Simulation summary

Crystal & Symmetry & Theory & Remark & Result \\
\hline
NbOsIr & I41/amd & r2SCAN meta-GGA & - & total spin moment 0.00 μB per formula unit \\
silver chromium sulfide AgCr$_{2}$S$_{4}$ & P2/m & r2SCAN meta-GGA & - & magnetic moment 5.14 μB per formula unit \\
K2SrSnI6 & R3 & r2SCAN meta-GGA & - & net magnetic moment 0.00 μB/formula unit \\
Rh2MnAl & P4/mmm & v2-sregTM & other calculations of this phase find no net moment & magnetic moment 4.09 μB/formula unit \\